Calculated properties

orthorhombic Pb4SSe3 [Pmm2] by rev-vdW-DF2 => volume of the unit cell 227.1 Å³, number of formula units Z 1
Au4InSi [P-1] by GGA-PBEsol => volume of the conventional unit cell 222.4 Å³, number of atoms in the cell 12
tolbachite (CuCl2) [C2/m] by r2SCAN+rVV10 => cell volume V 127.2 Å³, number of formula units Z 2
rhombohedral Na4UZr3Te8 [R-3m] by r2SCAN+rVV10 => volume of the unit cell (hexagonal axes) 1379 Å³, number of formula units Z 3
monoclinic gallium oxide (Ga2O3) [C2/m] by r2SCAN+rVV10 => conventional cell volume 1260 Å³, number of formula units Z 24
tetragonal PdPtLiZn [I4/mmm] by HSE => volume of the conventional unit cell (Z = 4) 216.0 Å³
MgI2 [P42/nmc] by r2SCAN+rVV10 => volume of the conventional unit cell 239.8 Å³, number of formula units Z 2
hexagonal La2Ni2I [P63/mmc] by r2SCAN+rVV10 => conventional cell volume (10 atoms) 256.1 Å³, volume per atom 25.61 Å³
C6H8Cl8N4Pt [Pnnm] by r2SCAN+rVV10 => unit cell volume 787.9 Å³, number of formula units Z 2
naquite (iron monosilicide) by vdW-DF3-opt2 => conventional cell volume (8 atoms) 86.96 Å³
orthorhombic RbEuBr3 [Cmcm] by PBE+U => unit cell volume 771.0 Å³, number of atoms in the cell 20
trigonal BaCaSi4 [P-3m1] by r²SCAN => volume of the conventional unit cell 140.2 Å³, number of formula units Z 1
triclinic LaIn2ScO6 [P1] by SevenNet-l3i5 (machine-learned potential) => volume of the unit cell 288.6 Å³, number of atoms in the cell 20
Co2Ni2InSnSb2 [Pmm2] by GGA-PBEsol => conventional cell volume (8 atoms) 132.7 Å³, volume per atom 16.59 Å³
rhombohedral Ca8Pd7ThF48 [R-3] by HSE => unit cell volume (hexagonal axes) 3155 Å³, number of formula units Z 3, volume per atom 16.43 Å³
KSrYF6 [Imm2] by r²SCAN => unit cell volume 279.4 Å³, number of formula units Z 2